Calculated properties

Ba2NaC6S2 (space group P-3m1, no. 164); DFT (PBEsol); volume of the unit cell (Z = 1): 194.5 Å³; volume per atom: 17.68 Å³
Cu2CdSnTe2S2 (space group Fmm2); r2SCAN+rVV10; volume of the unit cell: 801.9 Å³; number of formula units Z: 4
SrHfP2 (space group R-3m); DFT (r2SCAN); volume of the unit cell (hexagonal axes): 272.8 Å³; number of formula units Z: 3
SnZr (space group Cmcm, no. 63); SG4; volume of the unit cell: 179.0 Å³; number of formula units Z: 4
TlY3 (space group Pm-3m, no. 221); HISS; volume of the unit cell (4 atoms): 117.5 Å³
BiCdTlCl6 (space group P312, no. 149); DFT (PBEsol); volume of the unit cell (Z = 1): 282.4 Å³; volume per atom: 31.38 Å³
BeGa2SiAs4 (space group I-4); hybrid DFT (HSE06); volume of the unit cell (Z = 2): 332.2 Å³; volume per atom: 20.76 Å³
Ga2Fe2Te5 (space group Cmcm, no. 63); r2SCAN+rVV10; volume of the unit cell (Z = 4): 978.8 Å³
AlRu2FeSc2 (space group Cmcm, no. 63); DFT (r2SCAN); volume of the unit cell: 383.3 Å³; number of formula units Z: 4
GaTlSSe (space group R3m, no. 160); rVV10; volume of the unit cell (hexagonal axes, Z = 6): 643.8 Å³
rutile MnF2 (space group P42/mnm); r2SCAN+rVV10; volume of the unit cell (6 atoms): 77.16 Å³; volume per atom: 12.86 Å³
IrLiCs2O6 (space group Fm-3m, no. 225); MACE-MPA-0+D3(BJ) (machine-learned potential); volume of the unit cell (40 atoms): 630.4 Å³
CuNaO (space group I4/mmm, no. 139); DFT (r2SCAN); volume of the unit cell: 357.1 Å³; number of atoms in the cell: 24; volume per atom: 14.88 Å³
MoTa5 (space group P-3m1, no. 164); EAM (force field); volume of the unit cell (6 atoms): 105.2 Å³; volume per atom: 17.54 Å³
Ag2Al (space group Cmcm); r2SCAN+rVV10; volume of the unit cell (12 atoms): 194.6 Å³
ordered Cd0.5Mg0.5S (space group P3m1, no. 156); DFT-LDA; volume of the unit cell: 91.19 Å³; number of atoms in the cell: 4